{"compound": "TiTa3Ge2C2", "space_group": "P3m1", "method": "r2SCAN", "interband ε_2 averaged over 800–2500 nm": 37}